Calculated properties

A vacancy on the lanthanum sublattice (V_La) in LaMg2NbN4 [Pmn2_1, #31] was studied in r2SCAN with HSE06 band edges (remark: further charges may be stable), where its free-to-bound emission linewidth at 300 K (electron capture in charge state -2) equals 0.45 eV.
Cs vacancy in Cs5Nb2S4Cl9 [Immm] (site 2a at 0 0 0) was studied in r2SCAN+rVV10 with HSE06 band edges (remark: further charges may be stable), where its free-to-bound emission linewidth at 300 K (electron capture in charge state 0) equals 0.41 eV.
Within r2SCAN+rVV10 with HSE06 band edges, Al on Sb's site in wurtzite AlSb [P63mc] (remark: further charges may be stable) is found to have a FWHM at 300 K of the luminescence from hole capture by a centre of charge -2 of 0.22 eV.
Within r2SCAN+rVV10 with HSE06 band edges, Fe on Sr's site in Sr6SeS5 [C2/m] (site 8j at 0.25 0.33 0.75) is found to have a free-to-bound emission linewidth at 300 K (electron capture in charge state +1) of 0.44 eV.
Substitutional chlorine on the oxygen site (Cl_O) in WOF4 [I4, #79] was studied in r2SCAN+rVV10 with HSE06 band edges (remark: further charges may be stable), where its FWHM at 300 K of the luminescence from hole capture by a centre of charge 0 equals 0.63 eV.
Within r2SCAN with HSE06 band edges, substitutional gallium on the beryllium site (Ga_Be) in β-BeO is found to have a FWHM at 300 K of the luminescence from hole capture by a centre of charge -1 of 0.99 eV.
Substitutional nickel on the gallium site (Ni_Ga) in luzonite-type In0.25Ga0.75P [P-43m, #215] was studied in r2SCAN with HSE06 band edges, where its FWHM at 300 K of the luminescence from hole capture by a centre of charge -2 equals 0.25 eV.
Mg on Ta's site in corundum-type Mg4Ta2O9 [P-3c1] was studied in DFT-HSE06 (remark: further charges may be stable), where its free-to-bound emission linewidth at 300 K (electron capture in charge state -2) equals 0.72 eV.
Mg on Al's site in Ruddlesden-Popper SrLa2Al2O7 [I4/mmm] was studied in r2SCAN with HSE06 band edges (remark: further charges may be stable), where its free-to-bound emission linewidth at 300 K (electron capture in charge state 0) equals 0.66 eV.
F on O's site in CaSn(BO3)2 [R-3] was studied in r2SCAN with HSE06 band edges, where its FWHM at 300 K of the luminescence from hole capture by a centre of charge -1 equals 0.78 eV.
Within r2SCAN with HSE06 band edges, a vacancy on the nitrogen sublattice (V_N) in Sr3Co(CN)3 [P6_3/m, #176] is found to have a free-to-bound emission linewidth at 300 K (electron capture in charge state +1) of 0.47 eV.
Within r2SCAN with HSE06 band edges, substitutional oxygen on the phosphorus site (O_P) in ordered In0.25Al0.75P [P-43m, #215] (remark: further charges may be stable) is found to have a FWHM at 300 K of the luminescence from hole capture by a centre of charge -1 of 0.43 eV.
Within r2SCAN with HSE06 band edges, substitutional nickel on the zinc site (Ni_Zn) in CuZn2AlS4 [I-42m, #121] is found to have a FWHM at 300 K of the luminescence from hole capture by a centre of charge -1 of 0.25 eV.
Within r2SCAN with HSE06 band edges, substitutional chromium on the zinc site (Cr_Zn) in ZnCN2 [I-42d, #122] is found to have a free-to-bound emission linewidth at 300 K (electron capture in charge state +1) of 0.65 eV.
Within r2SCAN with HSE06 band edges, a vacancy on the nitrogen sublattice (V_N) in Ba3Ca2Si2N6 [C2/c, #15] (site 8f at 0.06 0.45 0.37) is found to have a free-to-bound emission linewidth at 300 K (electron capture in charge state +2) of 0.51 eV.
Substitutional cobalt on the scandium site (Co_Sc) in Sc2Se3 [Fddd, #70] (site 16g at 0.12 0.12 0.04) was studied in r2SCAN with HSE06 band edges, where its FWHM at 300 K of the luminescence from hole capture by a centre of charge -2 equals 0.35 eV.